Computed values

r2SCAN+U run on CuZnP2O7 (P21/c) finished: occupation n_2p per O atom = 5.1, centre of gravity of the occupied O 2p states with respect to the top of the valence band = -3.26 eV
r2SCAN+rVV10 run on C15H19ClO3 (P-1) finished: occupation n_3p per Cl atom = 5.1, centre of gravity of the occupied Cl 3p states with respect to the top of the valence band = -2.94 eV
r²SCAN run on Ga3Ge2RhY3 (P-62m) finished: occupation n_4d per Y atom = 2.1, yttrium 4d band centre (filled states only, Fermi level at zero) = -2.88 eV, occupation n_4d per Rh atom = 8.3, rhodium 4d band centre (filled states only, Fermi level at zero) = -3.03 eV, occupation n_4s per Ga atom = 1.1, gallium 4s band centre (filled states only, Fermi level at zero) = -7.17 eV
r2SCAN+U run on O8Ti5 (P1) finished: occupation n_3d per Ti atom = 2.1, centre of gravity of the occupied Ti 3d states with respect to the top of the valence band = -4.09 eV, occupation n_2p per O atom = 5.0, centre of gravity of the occupied O 2p states with respect to the top of the valence band = -5.28 eV
r²SCAN run on Rh2(SO4)3 (rhodium sulphate) (R-3) finished: occupation n_4d per Rh atom = 7.3, centre of gravity of the occupied Rh 4d states with respect to the top of the valence band = -2.03 eV, occupation n_3p per S atom = 1.2, centre of gravity of the occupied S 3p states with respect to the top of the valence band = -7.53 eV, occupation n_2p per O atom = 4.8, centre of gravity of the occupied O 2p states with respect to the top of the valence band = -4.37 eV
r²SCAN run on Mg2HfRh3 (P-3m1) finished: occupation n_5d per Hf atom = 2.9, hafnium 5d band centre (filled states only, Fermi level at zero) = -3.04 eV, occupation n_4d per Rh atom = 8.6, rhodium 4d band centre (filled states only, Fermi level at zero) = -2.45 eV
r2SCAN+rVV10 run on Bi3Ge2La6Te (C2/m) finished: occupation n_5d per La atom = 2.0, occupation n_4f per La atom = 0.1, lanthanum 4f band centre (filled states only, Fermi level at zero) = -0.93 eV, occupation n_4s per Ge atom = 1.4, germanium 4s band centre (filled states only, Fermi level at zero) = -7.02 eV, occupation n_4p per Ge atom = 3.1
r2SCAN+U run on Mo2O13V4 (P1) finished: occupation n_3d per V atom = 3.1, centre of gravity of the occupied V 3d states with respect to the top of the valence band = -3.44 eV, occupation n_4d per Mo atom = 3.4, centre of gravity of the occupied Mo 4d states with respect to the top of the valence band = -7.00 eV, occupation n_2p per O atom = 4.8, centre of gravity of the occupied O 2p states with respect to the top of the valence band = -5.02 eV
r²SCAN run on MgTiAu2 (Pmmm) finished: occupation n_3d per Ti atom = 2.9, titanium 3d band centre (filled states only, Fermi level at zero) = -1.84 eV, occupation n_5d per Au atom = 9.7, gold 5d band centre (filled states only, Fermi level at zero) = -5.18 eV
r2SCAN+rVV10 run on C13H9BF2N2S (Cc) finished: occupation n_2p per C atom = 2.8, centre of gravity of the occupied C 2p states with respect to the top of the valence band = -4.78 eV, occupation n_1s per H atom = 0.7, centre of gravity of the occupied H 1s states with respect to the top of the valence band = -6.44 eV, occupation n_2p per B atom = 1.1, centre of gravity of the occupied B 2p states with respect to the top of the valence band = -6.81 eV
r²SCAN run on Ge2InSm2 (P4/mbm) finished: occupation n_5d per Sm atom = 2.2, samarium 5d band centre (filled states only, Fermi level at zero) = -2.43 eV, occupation n_5s per In atom = 1.2, indium 5s band centre (filled states only, Fermi level at zero) = -5.61 eV, occupation n_5p per In atom = 1.9, indium 5p band centre (filled states only, Fermi level at zero) = -3.04 eV
r²SCAN run on Co2Ir9Rh (P4/mmm) finished: occupation n_3d per Co atom = 7.6, cobalt 3d band centre (filled states only, Fermi level at zero) = -2.88 eV, occupation n_4d per Rh atom = 8.1, rhodium 4d band centre (filled states only, Fermi level at zero) = -3.70 eV, occupation n_5d per Ir atom = 7.9, iridium 5d band centre (filled states only, Fermi level at zero) = -3.72 eV
r²SCAN run on Ba3(PO4)2 (tribarium phosphate) (P21/c) finished: occupation n_5p per Ba atom = 5.9, centre of gravity of the occupied Ba 5p states with respect to the top of the valence band = -10.51 eV, occupation n_3p per P atom = 1.1, centre of gravity of the occupied P 3p states with respect to the top of the valence band = -4.36 eV, occupation n_2p per O atom = 5.2, centre of gravity of the occupied O 2p states with respect to the top of the valence band = -2.13 eV
r²SCAN run on Bi6GeTi10 (P-31m) finished: occupation n_3d per Ti atom = 3.1, titanium 3d band centre (filled states only, Fermi level at zero) = -1.62 eV, occupation n_4s per Ge atom = 1.4, germanium 4s band centre (filled states only, Fermi level at zero) = -9.17 eV, occupation n_4p per Ge atom = 3.2, germanium 4p band centre (filled states only, Fermi level at zero) = -3.02 eV
r2SCAN+rVV10 run on TcBr3 (technetium(III) bromide) (P63/mcm) finished: occupation n_4d per Tc atom = 5.7, centre of gravity of the occupied Tc 4d states with respect to the top of the valence band = -2.98 eV, occupation n_4p per Br atom = 5.2, centre of gravity of the occupied Br 4p states with respect to the top of the valence band = -4.02 eV
r²SCAN run on GeNbZr (Pnma) finished: occupation n_4p per Ge atom = 3.0, germanium 4p band centre (filled states only, Fermi level at zero) = -2.85 eV
r²SCAN run on benitoite-type CdKO9P3 finished: occupation n_2p per O atom = 5.1, centre of gravity of the occupied O 2p states with respect to the top of the valence band = -2.93 eV
r²SCAN run on LaMo4Na5O16 (I41/a) finished: occupation n_5d per La atom = 1.1, centre of gravity of the occupied La 5d states with respect to the top of the valence band = -2.59 eV, occupation n_4f per La atom = 0.2, centre of gravity of the occupied La 4f states with respect to the top of the valence band = -1.55 eV, occupation n_4d per Mo atom = 3.4, centre of gravity of the occupied Mo 4d states with respect to the top of the valence band = -3.40 eV
r²SCAN run on MgNbNi2Sn2 (R3m) finished: occupation n_5p per Sn atom = 3.3, tin 5p band centre (filled states only, Fermi level at zero) = -2.71 eV
r²SCAN run on Ag2AlZn (P2/m) finished: occupation n_4d per Ag atom = 9.8, silver 4d band centre (filled states only, Fermi level at zero) = -5.61 eV, occupation n_3d per Zn atom = 10, zinc 3d band centre (filled states only, Fermi level at zero) = -7.90 eV, occupation n_3p per Al atom = 2.8, aluminum 3p band centre (filled states only, Fermi level at zero) = -3.96 eV
r²SCAN run on Rb2PbSi2O7 (C2/c) finished: occupation n_4p per Rb atom = 6.0, centre of gravity of the occupied Rb 4p states with respect to the top of the valence band = -8.54 eV, occupation n_6s per Pb atom = 0.8, centre of gravity of the occupied Pb 6s states with respect to the top of the valence band = -7.59 eV, occupation n_6p per Pb atom = 0.9, centre of gravity of the occupied Pb 6p states with respect to the top of the valence band = -4.13 eV
r²SCAN run on Co6Ge6Tm (P6/mmm) finished: occupation n_4p per Ge atom = 2.9, germanium 4p band centre (filled states only, Fermi level at zero) = -4.23 eV
r²SCAN run on La4Zn2O (I4/mmm) finished: occupation n_2p per O atom = 4.7, oxygen 2p band centre (filled states only, Fermi level at zero) = -5.22 eV
r²SCAN run on NRuY3 (Cmcm) finished: occupation n_4d per Y atom = 1.8, yttrium 4d band centre (filled states only, Fermi level at zero) = -2.15 eV, occupation n_4d per Ru atom = 7.6, ruthenium 4d band centre (filled states only, Fermi level at zero) = -1.78 eV, occupation n_2p per N atom = 4.2, nitrogen 2p band centre (filled states only, Fermi level at zero) = -3.34 eV